| compound | symmetry | method | result |
|---|---|---|---|
| Ni2AuSe3 | P-3m1 | DFT-r2SCAN | mean Bader charge (Ni) 0.44 e; mean Bader charge (Au) -0.04 e; mean Bader charge (Se) -0.28 e |
| Cs2F12Ga3K | R-3m | DFT-r2SCAN | mean Bader charge (Cs) 0.95 e; mean Bader charge (K) 0.90 e; mean Bader charge (Ga) 2.21 e; mean Bader charge (F) -0.78 e |
| Ag4Al6Sr | P-6m2 | DFT-r2SCAN | mean Bader charge (Sr) 1.37 e; mean Bader charge (Ag) -1.86 e; mean Bader charge (Al) 1.01 e |
| C18H13BrO2S | P21 | r2SCAN+rVV10 | mean Bader charge (C) 0.06 e; mean Bader charge (H) 0.07 e; mean Bader charge (O) -1.18 e; mean Bader charge (S) 0.36 e; mean Bader charge (Br) -0.06 e |
| BiIn2 | Immm | r2SCAN+rVV10 | mean Bader charge (In) 0.11 e; mean Bader charge (Bi) -0.22 e |
| CuGeTb | P63mc | DFT-r2SCAN | mean Bader charge (Tb) 1.61 e; mean Bader charge (Cu) -0.45 e; mean Bader charge (Ge) -1.16 e |
| MoTa2V | P4/mmm | DFT-r2SCAN | mean Bader charge (Ta) 0.20 e; mean Bader charge (V) 0.27 e; mean Bader charge (Mo) -0.66 e |
| MoN4Sr3 | Pbca | DFT-r2SCAN | mean Bader charge (Sr) 1.50 e; mean Bader charge (Mo) 2.05 e; mean Bader charge (N) -1.64 e |
| FLiN8Si4Sr4 | P4nc | DFT-r2SCAN | mean Bader charge (Li) 0.87 e; mean Bader charge (Sr) 1.53 e; mean Bader charge (Si) 3.19 e; mean Bader charge (N) -2.36 e; mean Bader charge (F) -0.88 e |
| BrI2NaSr | P21/m | r2SCAN+rVV10 | mean Bader charge (Na) 0.87 e; mean Bader charge (Sr) 1.57 e; mean Bader charge (I) -0.82 e; mean Bader charge (Br) -0.80 e |
| Ba3O9Sb2Sn | P-3m1 | DFT-r2SCAN | mean Bader charge (Ba) 1.60 e; mean Bader charge (Sn) 2.42 e; mean Bader charge (Sb) 2.50 e; mean Bader charge (O) -1.36 e |
| O6RhY2Zn | P21/c | DFT-r2SCAN | mean Bader charge (Y) 2.25 e; mean Bader charge (Zn) 1.37 e; mean Bader charge (Rh) 1.55 e; mean Bader charge (O) -1.24 e |
| Ca2GaSn | P21/m | DFT-r2SCAN | mean Bader charge (Ca) 1.37 e; mean Bader charge (Ga) -1.22 e; mean Bader charge (Sn) -1.51 e |
| AsLa2Rh4Sn3 | P-4m2 | DFT-r2SCAN | mean Bader charge (La) 1.61 e; mean Bader charge (Rh) -0.88 e; mean Bader charge (Sn) 0.24 e; mean Bader charge (As) -0.41 e |
| F6NaTlU | P-31c | r2SCAN+U | mean Bader charge (Na) 0.91 e; mean Bader charge (Tl) 0.92 e; mean Bader charge (U) 2.83 e; mean Bader charge (F) -0.78 e |
| SSeSn4Te2 | P2/m | r2SCAN+rVV10 | mean Bader charge (Sn) 0.83 e; mean Bader charge (Te) -0.71 e; mean Bader charge (Se) -0.90 e; mean Bader charge (S) -1.03 e |
| rock-salt CdS | Fm-3m | DFT-r2SCAN | mean Bader charge (Cd) 1.03 e; mean Bader charge (S) -1.03 e |
| C5H10ClNO | P212121 | r2SCAN+rVV10 | mean Bader charge (C) 0.42 e; mean Bader charge (H) 0.12 e; mean Bader charge (O) -1.24 e; mean Bader charge (N) -1.31 e; mean Bader charge (Cl) -0.75 e |
| CuLa2Pd2 | Immm | DFT-r2SCAN | mean Bader charge (La) 1.33 e; mean Bader charge (Pd) -1.09 e; mean Bader charge (Cu) -0.47 e |
| Br6RbScV | P-31c | r2SCAN+U+rVV10 | mean Bader charge (Rb) 0.87 e; mean Bader charge (Sc) 1.93 e; mean Bader charge (V) 1.36 e; mean Bader charge (Br) -0.69 e |
| Mg3Pd2Y | Immm | DFT-r2SCAN | mean Bader charge (Y) 1.64 e; mean Bader charge (Mg) 1.36 e; mean Bader charge (Pd) -2.86 e |
| Ra(IO3)2 | C2/c | DFT-r2SCAN | mean Bader charge (Ra) 1.74 e; mean Bader charge (I) 2.64 e; mean Bader charge (O) -1.17 e |
| C14H14N8NiO2 | P21/c | r2SCAN+rVV10 | mean Bader charge (Ni) 1.29 e; mean Bader charge (C) 0.28 e; mean Bader charge (O) -1.19 e; mean Bader charge (N) -0.51 e; mean Bader charge (H) 0.09 e |
| Mn2Se6Tl3V | C2/m | DFT-r2SCAN | mean Bader charge (Tl) 0.55 e; mean Bader charge (Mn) 1.19 e; mean Bader charge (V) 1.38 e; mean Bader charge (Se) -0.90 e |
| Ca2CuGa | P21/m | DFT-r2SCAN | mean Bader charge (Ca) 1.32 e; mean Bader charge (Cu) -1.20 e; mean Bader charge (Ga) -1.44 e |
| CoDy6Te2 | P-62m | r2SCAN+rVV10 | mean Bader charge (Dy) 0.95 e; mean Bader charge (Co) -2.30 e; mean Bader charge (Te) -1.70 e |
| BaGa2O8Si2 | P21/c | DFT-r2SCAN | mean Bader charge (Ba) 1.70 e; mean Bader charge (Ga) 2.00 e; mean Bader charge (Si) 3.32 e; mean Bader charge (O) -1.54 e |
| Tl2CrPu3O12 | C2/m | r2SCAN+U | mean Bader charge (Tl) 0.87 e; mean Bader charge (Cr) 1.97 e; mean Bader charge (Pu) 2.70 e; mean Bader charge (O) -0.98 e |
| Bi3Cl3O4Sr | I4mm | r2SCAN+rVV10 | mean Bader charge (Sr) 1.61 e; mean Bader charge (Bi) 1.89 e; mean Bader charge (O) -1.26 e; mean Bader charge (Cl) -0.75 e |
| CuMgNi | Imma | DFT-r2SCAN | mean Bader charge (Mg) 1.58 e; mean Bader charge (Ni) -0.90 e; mean Bader charge (Cu) -0.67 e |
| Ca4PtAg3 | P4/mmm | DFT-r2SCAN | mean Bader charge (Ca) 1.34 e; mean Bader charge (Pt) -1.66 e; mean Bader charge (Ag) -1.24 e |
| LaPt2Al2 | P4/nmm | DFT-r2SCAN | mean Bader charge (La) 1.63 e; mean Bader charge (Pt) -2.61 e; mean Bader charge (Al) 1.80 e |